Cs2AlH4F in P4/mmm, #123 by PBEsol → unit-cell volume (8 atoms) 155.3 Å³